Simulation summary

CaHoV2O6 (space group Pc) by r2SCAN+U -> unit-cell volume (Z = 2) 218.6 Å³
trigonal ordered W0.5Mo0.5SSe (space group P3m1, no. 156) by r2SCAN+rVV10 -> unit-cell volume 231.9 Å³, number of atoms in the cell 12, volume per atom 19.33 Å³